Task: estimate the r2SCAN+rVV10 result for Be₃PoTe₂ (space group Cmc2₁).
Answer: unit cell volume (Z = 4) 559.4 Å³

Task: estimate the r2SCAN+U result for TaCuO₃ (space group C2/m).
Answer: unit cell volume 550.4 Å³, number of formula units Z 8 and volume per atom 13.76 Å³

Task: estimate the PET-MAD-S 1.6 (machine-learned potential) result for InCl (space group Pm-3m).
Answer: unit cell volume 55.45 Å³ and number of formula units Z 1

Q: What does r2SCAN give for ScTi3Zn4 (space group P4/mmm)?
A: The unit cell volume (Z = 1) is 129.5 Å³.

Task: estimate the r2SCAN result for TiCu₃NaS₄ (space group P-43m).
Answer: unit cell volume 177.0 Å³ and number of atoms in the cell 9

Q: What does r2SCAN+U give for CrGaMgO₄ (space group P4₁22)?
A: The unit cell volume is 290.6 Å³ and the number of atoms in the cell is 28.

Q: What does HSE06 give for VHf₃P₄ (space group P3m1)?
A: The unit cell volume (8 atoms) is 139.2 Å³.

Task: estimate the HSE06 result for CoSm₂BaO₅ (space group Immm).
Answer: unit cell volume (18 atoms) 260.1 Å³

Task: estimate the r2SCAN result for NiSiAs (space group P2₁/c).
Answer: unit cell volume (Z = 4) 176.5 Å³

Task: estimate the PBEsol result for Mn₃Mg₂O₈ (space group P6₃mc) (remark: doubtful: the cells may differ in a second way, such as a distortion that only some of them made, so their differences needn't come from the stated change).
Answer: unit cell volume 262.9 Å³, number of atoms in the cell 26 and volume per atom 10.11 Å³

Q: What does PBE give for PdNa₂H₄ (space group I4/mmm)?
A: The unit cell volume is 187.7 Å³ and the number of atoms in the cell is 14.

Task: estimate the PBEsol result for Al₄ZnCdO₈ (space group F-43m).
Answer: unit cell volume 562.7 Å³ and number of atoms in the cell 56

Task: estimate the HSE06 result for SnCo₂La₂ (space group R-3m).
Answer: unit cell volume (hexagonal axes) 435.4 Å³, number of formula units Z 3 and volume per atom 29.03 Å³

Q: What does r2SCAN give for Ir₃MoSc₄ (space group I4/mmm) (remark: doubtful)?
A: The unit cell volume (Z = 2) is 272.4 Å³.

Q: What does r2SCAN give for LaBiS3 (space group P21/c)?
A: The unit cell volume is 551.6 Å³ and the number of formula units Z is 4.

Q: What does MS0 give for HfNbF6 (space group Fm-3m)?
A: The unit cell volume is 565.8 Å³, the number of atoms in the cell is 32 and the volume per atom is 17.68 Å³.